Simulation summary

## Ge3P4 (space group P-43m, cubic), neutral P vacancy defect (Vac_P), 28-atom cell
r2SCAN results
avg. 1NN radial relaxation around the defect (+ outward, − inward): -0.189 angstrom
maximum host-atom displacement Δr_max: 0.191 angstrom

## In2GeSiO7 (space group Cm, monoclinic), neutral Si antisite on the Ge site (Si_Ge), 44-atom cell
HSE06 results
avg. 1NN radial relaxation around the defect (+ outward, − inward): -0.103 angstrom
maximum host-atom displacement Δr_max: 0.151 angstrom

## Mg2Cd4Se3Te3 (space group Cm, monoclinic), neutral Mg vacancy defect (Vac_Mg) (next to 3 Se and 1 Te), 36-atom cell
r2SCAN results
avg. 1NN radial relaxation around the defect (+ outward, − inward): -0.044 angstrom
maximum host-atom displacement Δr_max: 0.187 angstrom

## InCoTiSe3 (space group P21/m, monoclinic), neutral In vacancy defect (Vac_In), 36-atom cell
PBEsol results
avg. 1NN radial relaxation around the defect (+ outward, − inward): -0.036 angstrom
maximum host-atom displacement Δr_max: 0.157 angstrom

## Ga4Se3S (space group C2/m), neutral Se-on-S antisite, 32-atom cell
r²SCAN+D3(BJ) results
avg. 1NN radial relaxation around the defect (+ outward, − inward): 0.037 angstrom
maximum host-atom displacement Δr_max: 0.052 angstrom

## Nb3Mo4 (space group R3m, rhombohedral), neutral Nb vacancy defect (Vac_Nb) (site 3 of 3), 28-atom cell
r2SCAN results
avg. 1NN radial relaxation around the defect (+ outward, − inward): -0.045 angstrom
maximum host-atom displacement Δr_max: 0.130 angstrom